Computed values

We ran anisotropic Eliashberg theory in r2SCAN on YAg [Pm-3m] and found that its anisotropic Eliashberg Tc (r2SCAN, with any spin-orbit correction) is 0.0 K.

We ran anisotropic Eliashberg theory in r2SCAN on B2MoTi [#38] and found that its anisotropic Eliashberg Tc (r2SCAN, with any spin-orbit correction) is 0.0 K.

When Be3Ni [#156] is calculated with anisotropic Eliashberg theory in r2SCAN, the anisotropic Eliashberg Tc (r2SCAN, with any spin-orbit correction) is 0.0 K.